With r2SCAN+rVV10 shifted to the HSE06 gap, we obtain for C11H11N3O2 (space group Cc) an onset of direct absorption at 1 per μm of 4.07 eV, a computed onset above band gap of 0.11 eV, an onset of direct absorption at 10 per μm of 4.07 eV, a direct absorption at 589 nm of 0.00 per μm and an efficiency of an ideal solar cell 0.5 μm thick by direct absorption of 0.0 %.

Calculations on Cs3VO(CO3)(O2)2 (space group Cm, monoclinic) with r2SCAN shifted to the HSE06 gap yield an onset of direct absorption at 1 per μm of 4.21 eV, a computed onset above band gap of 0.13 eV, an onset of direct absorption at 10 per μm of 4.49 eV, a direct absorption at 589 nm of 0.00 per μm and an efficiency of an ideal solar cell 0.5 μm thick by direct absorption of 0.0 %.

Calculations on BaCa6O(PO4)4 (space group R-3m, rhombohedral) with r2SCAN shifted to the HSE06 gap yield an onset of direct absorption at 1 per μm of 6.19 eV, a computed onset above band gap of 0.13 eV, an onset of direct absorption at 10 per μm of 7.53 eV, a direct absorption at 589 nm of 0.00 per μm and an efficiency of an ideal solar cell 0.5 μm thick by direct absorption of 0.0 %.

Calculations on LiSc(IO3)4 (space group P-1) with r2SCAN+rVV10 shifted to the HSE06 gap yield an onset of direct absorption at 1 per μm of 4.94 eV, a computed onset above band gap of 0.09 eV, an onset of direct absorption at 10 per μm of 5.24 eV, a direct absorption at 589 nm of 0.00 per μm and an efficiency of an ideal solar cell 0.5 μm thick by direct absorption of 0.0 %.

With r2SCAN shifted to the HSE06 gap, we obtain for Pr4Ga2O9 (space group P21/c) (remark: 4f levels left out) an onset of direct absorption at 1 per μm of 5.22 eV, a computed onset above band gap of 0.07 eV, an onset of direct absorption at 10 per μm of 6.07 eV, a direct absorption at 589 nm of 0.00 per μm and an efficiency of an ideal solar cell 0.5 μm thick by direct absorption of 0.0 %.

With r2SCAN+U shifted to the HSE06 gap, we obtain for Sc2CrF8 (space group C2/m, monoclinic) an onset of direct absorption at 1 per μm of 4.21 eV, a computed onset above band gap of 0.45 eV, an onset of direct absorption at 10 per μm of 5.47 eV, a direct absorption at 589 nm of 0.00 per μm and an efficiency of an ideal solar cell 0.5 μm thick by direct absorption of 0.0 %.

Calculations on Li4RhNbO6 (space group C2) with r2SCAN shifted to the HSE06 gap yield an onset of direct absorption at 1 per μm of 4.04 eV, a computed onset above band gap of 0.18 eV, an onset of direct absorption at 10 per μm of 4.10 eV, a direct absorption at 589 nm of 0.00 per μm and an efficiency of an ideal solar cell 0.5 μm thick by direct absorption of 0.0 %.

Calculations on MgSb2O4 (space group P4_2/mbc, tetragonal) with r2SCAN shifted to the HSE06 gap yield an onset of direct absorption at 1 per μm of 3.67 eV, a computed onset above band gap of 0.25 eV, an onset of direct absorption at 10 per μm of 4.43 eV, a direct absorption at 589 nm of 0.00 per μm and an efficiency of an ideal solar cell 0.5 μm thick by direct absorption of 0.7 %.

With r2SCAN+rVV10 shifted to the HSE06 gap, we obtain for chlorobenzoic acid (space group P2_1, monoclinic) an onset of direct absorption at 1 per μm of 3.46 eV, a computed onset above band gap of 0.01 eV, an onset of direct absorption at 10 per μm of 3.48 eV, a direct absorption at 589 nm of 0.00 per μm and an efficiency of an ideal solar cell 0.5 μm thick by direct absorption of 1.4 %.

Calculations on NaTlGeF6 (space group P312, trigonal) with r2SCAN shifted to the HSE06 gap yield an onset of direct absorption at 1 per μm of 6.44 eV, a computed onset above band gap of 0.17 eV, an onset of direct absorption at 10 per μm of 6.64 eV, a direct absorption at 589 nm of 0.00 per μm and an efficiency of an ideal solar cell 0.5 μm thick by direct absorption of 0.0 %.

Calculations on RbAuF6 (space group R-3m, rhombohedral) with r2SCAN shifted to the HSE06 gap yield an onset of direct absorption at 1 per μm of 4.71 eV, a computed onset above band gap of 0.23 eV, an onset of direct absorption at 10 per μm of 5.86 eV, a direct absorption at 589 nm of 0.00 per μm and an efficiency of an ideal solar cell 0.5 μm thick by direct absorption of 0.0 %.

With r2SCAN+U shifted to the HSE06 gap, we obtain for Ag3CoF6 (space group Immm, orthorhombic) an onset of direct absorption at 1 per μm of 3.31 eV, a computed onset above band gap of 0.72 eV, an onset of direct absorption at 10 per μm of 3.80 eV, a direct absorption at 589 nm of 0.00 per μm and an efficiency of an ideal solar cell 0.5 μm thick by direct absorption of 1.6 %.